Computed values

compound & symmetry & method & result \\
\hline
Ta$_7$BiP & Cm, #8 & r²SCAN+rVV10 & cell volume 2706 Å³; number of formula units Z 16; volume per atom 18.79 Å³ \\
SrRhAl$_6$ & P4/mmm, #123 & DFT (PBEsol) & cell volume 155.6 Å³; number of atoms in the cell 8; volume per atom 19.44 Å³ \\
Hf4SnPbAs6 & I-42m & rMS-RPBEl & cell volume (Z = 2) 487.1 Å³ \\
Ba$_2$SnGeO$_6$ & P4/mmm, #123 & r2SCAN meta-GGA & cell volume 130.9 Å³; number of formula units Z 1; volume per atom 13.09 Å³ \\